Simulation summary

According to r2SCAN+rVV10, InGe₄SeBr₂ in P3̄m1 has a cell volume V of 429.6 Å³, a number of formula units Z of 2 and a volume per atom of 26.85 Å³. According to revPBE, columbium in Im3̄m has a cell volume V of 36.59 Å³, a number of atoms in the cell of 2 and a volume per atom of 18.29 Å³.